Within r²SCAN+U, alpha-PbCl2-type MnF2 is found to have a magnetic moment of 0.00 μB per formula unit.